DFT results

With r2SCAN meta-GGA, we obtain for ScMgZn₄ (P6/mmm, hexagonal) a spectral reflectance R(λ) at 450 nm of 53 %, a spectral reflectance R(λ) at 550 nm of 49 %, a spectral reflectance R(λ) at 633 nm of 55 % and a spectral reflectance R(λ) at 650 nm of 54 %.

With r²SCAN with HSE06 band edges, we obtain for an As_P center in pyrite-type platinum diphosphide (at the defect's most favorable μ limit) a defect formation energy at the valence band maximum (q = 0) of 0.18 eV.

With r²SCAN+D3(BJ), we obtain for VMoNbS6 (Cm) (+1% biaxial strain in the (001) plane) a lowest ω_opt(Γ) (< 0 if imaginary) of 120.9 cm^-1.

With DFT-LDA, we obtain for niobium(IV) oxide (NbO₂) (I4₁/amd, tetragonal) a DOS within ~0.2 eV of EF of 0.251 states/eV per atom.

Calculations on hexagonal WC(101̄0)/tetragonal InGaP₂(001) [zincblende (100)] with r²SCAN+rVV10 yield a shortest interfacial contact distance of 1.82 Å and an interfacial dipole of 0.91 eV.

With r2SCAN meta-GGA, we obtain for PuRe2SiC (Cmcm) a bulk resistivity times mean free path along the axis where the product is largest of 44.8 ×10⁻¹⁶ Ω m².

With r2SCAN meta-GGA, we obtain for Pd₃Ga (I4/mcm, tetragonal) a mean atomic volume of 14.8 A^3/atom.

With r²SCAN+rVV10, we obtain for melt-quenched amorphous 42.9B₂O₃·57.1SiO₂ (remark: a learned potential made the glass) a harmonic vibrational heat capacity per unit mass at 500 K of 1.10 kJ/(kg K) and a harmonic vibrational heat capacity per unit mass at 600 K of 1.19 kJ/(kg K).

Calculations on FrCuAm₂S₄ (Cmcm, orthorhombic) with r²SCAN+rVV10 yield a Fermi-level DOS including spin-orbit effects of 0.82 per eV per atom.

Calculations on Ca2TaMoO6 (C2/m) with r²SCAN+U yield an energy above the ground-state hull of 0.0 meV atom⁻¹, a calculated density of 6.07 g/cm^3 and a DFT+SOC formation energy of -3.071 eV atom⁻¹.

With r2SCAN meta-GGA, we obtain for Mn₂InTaO₆ (R3, rhombohedral) a largest single-site spin moment (m_max) of 4.309 μ_B.

With HSE06 + spin-orbit coupling, we obtain for n-type carriers in cubic strontium tin oxide (Pm3̄m, cubic) a Seebeck coefficient S at T = 300 K and doping concentration 1e+18 cm⁻³ of -306 μV K⁻¹, a Seebeck coefficient S at T = 300 K and doping concentration 1e+19 cm⁻³ of -130 μV K⁻¹ and a Seebeck coefficient S at T = 300 K and doping concentration 1e+20 cm⁻³ of -33 μV K⁻¹.

Calculations on Cu₂Au₂TiO₄ (P2₁, monoclinic) with r²SCAN+U yield a highest magnetic moment on any atom of 0.58 μ_B, a Js of 0.00 T, a modulus of the electron spin polarization P(EF) of 34 % and an energetic preference for ferromagnetism over the lowest-lying alternative ordering of -53 meV per magnetic atom.

With r2SCAN meta-GGA, we obtain for RbSbB₂O₆ (Cc, monoclinic) (remark: signs depend on the cell's orientation) a Pockels tensor component r62 of 0.22 pm/V, a Pockels tensor component r33 of -0.13 pm/V, a Pockels tensor component r21 of -0.13 pm/V and a Pockels tensor component r53 of -0.05 pm/V.

Calculations on TiFe₂Zn (P4/mmm, tetragonal) with r²SCAN + spin-orbit coupling yield a spin magnetization of 0.63 T.

With r²SCAN+U, we obtain for Sr₁₆V₁₂O₃₉ (P1, triclinic) (remark: the magnetic order is undecided) a highest magnetic moment on any atom of 1.10 μ_B, a modulus of the electron spin polarization P(EF) of 12 % and an energetic preference for ferromagnetism over the lowest-lying alternative ordering of -7 meV per magnetic atom.

With r2SCAN meta-GGA, we obtain for a (112̄0)-oriented surface of La₂PtSe (P6₃/mmc, hexagonal) (t_film = 6.2 Å) a surface IP of 2.85 eV.

With r²SCAN+rVV10 shifted to the HSE06 gap, we obtain for Fr₂PdTe₂ (Immm, orthorhombic) a static index of refraction (electronic only) of 2.63, a high-frequency dielectric constant of 6.92, an index of refraction n for 589 nm light of 3.76, a zero-frequency electronic birefringence Δn(0) of 0.817, a Δn(589 nm) of 2.622 and a direct absorption onset at α = 1 μm⁻¹ of 2.08 eV.

With r2SCAN meta-GGA, we obtain for Cr2FeC2 (Cmcm) an unscreened plasma frequency of 2.50 eV, an rms electron group velocity at EF of 1.88 ×10⁵ m/s, a ρ0λ product of 16.4 ×10⁻¹⁶ Ω m², a plasma frequency along the direction where it is lowest of 1.94 eV, a highest plasma frequency ωp in any direction of 2.76 eV and a ρλ product along the best axis of 13.1 ×10⁻¹⁶ Ω m².

With r2SCAN meta-GGA, we obtain for Na₃Cr₃SiSe₈ (R3̄m, rhombohedral) an E_f of -0.97 eV atom⁻¹.

With DFT (PBEsol), we obtain for HfInSe2 (R-3m) a mean atomic volume of 26.2 A^3/atom.

With r²SCAN+rVV10, we obtain for Rb₂LiSrBr₅ (Cmc2₁, orthorhombic) an electron m* (∥ a) of 0.33 m₀, a c-axis electron effective mass of 0.41 m₀ and an electron effective mass along b of 0.45 m₀.

Calculations on holes in CaAl2Si2-type BaMg2As2 (P-3m1) with r²SCAN + spin-orbit coupling yield a max. power factor/τ (T = 300 K) of 8.3 ×10¹⁰ W/(m K² s), a max. power factor/τ (T = 600 K) of 32 ×10¹⁰ W/(m K² s) and a max. power factor/τ (T = 900 K) of 62 ×10¹⁰ W/(m K² s).

With r²SCAN with HSE06 band edges, we obtain for a v_Cu center in Cu₂HgSnSeS₃ (Cm, monoclinic) (at the defect's most favorable μ limit) a formation energy with the Fermi level at midgap of 0.55 eV.